DFT results

At the r²SCAN level, Mo2CrMn3 (space group R-3m) shows a volume of the unit cell (hexagonal axes, 18 atoms) of 221.8 Å³. According to r²SCAN, the Mg-Y compound Mg5Y3 (space group I4/mmm, #139) has a volume of the unit cell (16 atoms) of 419.3 Å³. According to GGA-PBE, the yttrium aluminum oxide YAlO3 (space group R-3c, #167) has a volume of the unit cell (hexagonal axes, Z = 6) of 311.0 Å³ and a volume per atom of 10.37 Å³. According to PET-OMAD-S (machine-learned potential), the zirconium nitride ZrN (space group Immm, #71) has a volume of the unit cell of 47.11 Å³ and a number of atoms in the cell of 4. At the r2SCAN+rVV10 level, the barium platinum telluride BaPtTe2 (space group Cmcm, #63) shows a volume of the unit cell of 533.0 Å³ and a number of formula units Z of 4. At the r2SCAN+rVV10 level, the strontium copper fluoride Sr2CuF6 (space group Cmce, #64) shows a volume of the unit cell of 528.5 Å³ and a number of formula units Z of 4. At the GGA-PBEsol level, Sr2NiO3I (space group P4/nmm) shows a volume of the unit cell of 244.8 Å³ and a number of formula units Z of 2. At the revPBE0+SOC level, Cs4Pt2S2SeTe (space group Cm, #8) shows a volume of the unit cell of 673.7 Å³ and a number of atoms in the cell of 20. According to MACE-MPA-0 (machine-learned potential), GaAl3N2P2 (space group P3m1) has a volume of the unit cell of 124.4 Å³ and a number of formula units Z of 1. At the r²SCAN level, the lithium barium calcium hydride Li2BaCaH6 (space group P4/mmm, #123) shows a volume of the unit cell (10 atoms) of 111.1 Å³. According to r²SCAN, the La-Pt-Cu compound La3Pt2Cu4 (space group C2/m, #12) has a volume of the unit cell of 382.3 Å³, a number of atoms in the cell of 18 and a volume per atom of 21.24 Å³. According to PET-OMat-S (machine-learned potential), vacancy-ordered double perovskite Rb2SnCl6 (space group Fm-3m) has a volume of the unit cell of 1141 Å³, a number of atoms in the cell of 36 and a volume per atom of 31.70 Å³. At the optB88-vdW level, AlGa2NSb2 (space group P3m1, #156) shows a volume of the unit cell of 142.8 Å³ and a number of formula units Z of 1. According to rev-vdW-DF2, HKO (space group P21/c, #14) has a volume of the unit cell of 163.7 Å³, a number of formula units Z of 4 and a volume per atom of 13.64 Å³. According to r²SCAN, SnFCl (space group P4/nmm) has a volume of the unit cell (6 atoms) of 117.9 Å³. According to r²SCAN, α-Zn3(PO4)2 (space group C2/c) has a volume of the unit cell (52 atoms) of 668.2 Å³.